{"formula": "Zr2Cu2GeSiP2", "sg": "P-4m2, #115", "xc": "r2SCAN meta-GGA", "unscreened free-carrier plasma energy ħω_p [eV]": 3.09, "minimum unscreened ħω_p over polarizations [eV]": 2.03, "lowest plasmon energy [eV]": 18.52, "absorptance averaged over the solar spectrum in the opaque limit [%]": 49, "VLT (10 nm film) [%]": 23, "energy width ΔE of the hyperbolic window [eV]": 0.00}